Computed values

| crystal | symmetry | method | result |
|---|---|---|---|
| SrCa2Cu | Cmcm | r2SCAN | 4d-projected local density of states at the Fermi level per eV per strontium atom 0.96; 3d-projected local density of states at the Fermi level per eV per calcium atom 0.61; 3d-projected local density of states at the Fermi level per eV per copper atom 0.045 |
| orthorhombic Sc4IrTe | Pnma, #62 | r2SCAN | 3d-projected local density of states at the Fermi level per eV per scandium atom 0.85; 5d-projected local density of states at the Fermi level per eV per iridium atom 0.18; 5s-projected local density of states at the Fermi level per eV per tellurium atom 0.006; 5p-projected local density of states at the Fermi level per eV per tellurium atom 0.037 |
| NiPt2 | Pnma | r2SCAN | 3d-projected local density of states at the Fermi level per eV per nickel atom 1.00; 5d-projected local density of states at the Fermi level per eV per platinum atom 0.69 |
| orthorhombic La5Ni2Au2 | Cmce, #64 | r2SCAN | 5d-projected local density of states at the Fermi level per eV per lanthanum atom 1.19; 4f-projected local density of states at the Fermi level per eV per lanthanum atom 0.12; 3d-projected local density of states at the Fermi level per eV per nickel atom 0.29; 5d-projected local density of states at the Fermi level per eV per gold atom 0.096 |
| Mg4IrGa | I4/mcm | r2SCAN | 5d-projected local density of states at the Fermi level per eV per iridium atom 0.47; 4s-projected local density of states at the Fermi level per eV per gallium atom 0.046; 4p-projected local density of states at the Fermi level per eV per gallium atom 0.54 |
| hexagonal Mg3Ir | P6_3cm, #185 | r2SCAN | 5d-projected local density of states at the Fermi level per eV per iridium atom 0.31 |
| rhombohedral Ba2Pt6GaAs | R-3m, #166 | r2SCAN | 5d-projected local density of states at the Fermi level per eV per barium atom 0.17; 5d-projected local density of states at the Fermi level per eV per platinum atom 0.45; 4s-projected local density of states at the Fermi level per eV per gallium atom 0.011; 4p-projected local density of states at the Fermi level per eV per gallium atom 0.15; 4s-projected local density of states at the Fermi level per eV per arsenic atom 0.009; 4p-projected local density of states at the Fermi level per eV per arsenic atom 0.40 |
| Cu2FeGa | P4/mmm | r2SCAN | 3d-projected local density of states at the Fermi level per eV per copper atom 0.13; 3d-projected local density of states at the Fermi level per eV per iron atom 1.37; 4s-projected local density of states at the Fermi level per eV per gallium atom 0.046; 4p-projected local density of states at the Fermi level per eV per gallium atom 0.16 |
| Sc4CuIn3 | P4/mmm | r2SCAN | 3d-projected local density of states at the Fermi level per eV per scandium atom 0.96; 3d-projected local density of states at the Fermi level per eV per copper atom 0.14; 5s-projected local density of states at the Fermi level per eV per indium atom 0.027; 5p-projected local density of states at the Fermi level per eV per indium atom 0.20 |
| Pd5Bi2Sb2 | C2/m | r2SCAN | 4d-projected local density of states at the Fermi level per eV per palladium atom 0.25; 6s-projected local density of states at the Fermi level per eV per bismuth atom 0.039; 6p-projected local density of states at the Fermi level per eV per bismuth atom 0.51; 5s-projected local density of states at the Fermi level per eV per antimony atom 0.10; 5p-projected local density of states at the Fermi level per eV per antimony atom 0.46 |
| orthorhombic Y2PdGe3 | Fmmm, #69 | r2SCAN | 4d-projected local density of states at the Fermi level per eV per yttrium atom 0.82; 4d-projected local density of states at the Fermi level per eV per palladium atom 0.21; 4s-projected local density of states at the Fermi level per eV per germanium atom 0.018; 4p-projected local density of states at the Fermi level per eV per germanium atom 0.18 |
| orthorhombic La2Au3In5 | Cmc2_1, #36 | r2SCAN | 5d-projected local density of states at the Fermi level per eV per lanthanum atom 0.70; 4f-projected local density of states at the Fermi level per eV per lanthanum atom 0.11; 5d-projected local density of states at the Fermi level per eV per gold atom 0.067; 5s-projected local density of states at the Fermi level per eV per indium atom 0.062; 5p-projected local density of states at the Fermi level per eV per indium atom 0.34 |
| Ba3IrIn3 | C2/m | r2SCAN | 5d-projected local density of states at the Fermi level per eV per barium atom 0.46; 5d-projected local density of states at the Fermi level per eV per iridium atom 0.50; 5s-projected local density of states at the Fermi level per eV per indium atom 0.040; 5p-projected local density of states at the Fermi level per eV per indium atom 0.63 |
| orthorhombic Ta7In | Cmmm, #65 | r2SCAN | 5d-projected local density of states at the Fermi level per eV per tantalum atom 0.69; 5s-projected local density of states at the Fermi level per eV per indium atom 0.021; 5p-projected local density of states at the Fermi level per eV per indium atom 0.20 |
| hexagonal Li2Rh | P6/mmm, #191 | r2SCAN | 4d-projected local density of states at the Fermi level per eV per rhodium atom 0.59 |
| cubic RuAl12 | Im-3, #204 | r2SCAN | 4d-projected local density of states at the Fermi level per eV per ruthenium atom 0.35; 3p-projected local density of states at the Fermi level per eV per aluminum atom 0.16 |